Calculated properties

KIrP (P4/nmm); r²SCAN+rVV10; optical absorption per unit volume of a small spherical particle in water between 400 and 700 nm 16 μm²/μm³; optical absorption per unit volume of a small spherical particle in water between 700 and 1350 nm 14 μm²/μm³
Sr₃In₃Sn₂ (Cmcm); DFT (r2SCAN); optical absorption per unit volume of a small spherical particle in water between 400 and 700 nm 13 μm²/μm³; optical absorption per unit volume of a small spherical particle in water between 700 and 1350 nm 4.9 μm²/μm³
Pd2ZnIn (P4/mmm); DFT (r2SCAN); optical absorption per unit volume of a small spherical particle in water between 400 and 700 nm 30 μm²/μm³; optical absorption per unit volume of a small spherical particle in water between 700 and 1350 nm 3.1 μm²/μm³
Sr₂Mg₆Si₃ (P6̄2m); DFT (r2SCAN); optical absorption per unit volume of a small spherical particle in water between 400 and 700 nm 12 μm²/μm³; optical absorption per unit volume of a small spherical particle in water between 700 and 1350 nm 4.5 μm²/μm³
SrPd7Bi2P2 (C2/m); DFT (r2SCAN); optical absorption per unit volume of a small spherical particle in water between 400 and 700 nm 19 μm²/μm³; optical absorption per unit volume of a small spherical particle in water between 700 and 1350 nm 6.7 μm²/μm³
La₂Rh₄ZnGe₃ (P4̄m2); DFT (r2SCAN); optical absorption per unit volume of a small spherical particle in water between 400 and 700 nm 17 μm²/μm³; optical absorption per unit volume of a small spherical particle in water between 700 and 1350 nm 6.1 μm²/μm³
MgAg₆Al₂ (P4₂/mnm); DFT (r2SCAN); optical absorption per unit volume of a small spherical particle in water between 400 and 700 nm 17 μm²/μm³; optical absorption per unit volume of a small spherical particle in water between 700 and 1350 nm 3.6 μm²/μm³
ScCoPdSn (F4̄3m); DFT (r2SCAN); optical absorption per unit volume of a small spherical particle in water between 400 and 700 nm 15 μm²/μm³; optical absorption per unit volume of a small spherical particle in water between 700 and 1350 nm 6.1 μm²/μm³
La₄YMg (P4/mmm); DFT (r2SCAN); optical absorption per unit volume of a small spherical particle in water between 400 and 700 nm 17 μm²/μm³; optical absorption per unit volume of a small spherical particle in water between 700 and 1350 nm 4.1 μm²/μm³
Ca₂YGa₄ (Immm); DFT (r2SCAN); optical absorption per unit volume of a small spherical particle in water between 400 and 700 nm 19 μm²/μm³; optical absorption per unit volume of a small spherical particle in water between 700 and 1350 nm 6.8 μm²/μm³
RhPt₆Ag (P4/mmm); DFT (r2SCAN); optical absorption per unit volume of a small spherical particle in water between 400 and 700 nm 11 μm²/μm³; optical absorption per unit volume of a small spherical particle in water between 700 and 1350 nm 2.1 μm²/μm³
La8PdZn2 (C2/m); DFT (r2SCAN); optical absorption per unit volume of a small spherical particle in water between 400 and 700 nm 17 μm²/μm³; optical absorption per unit volume of a small spherical particle in water between 700 and 1350 nm 3.7 μm²/μm³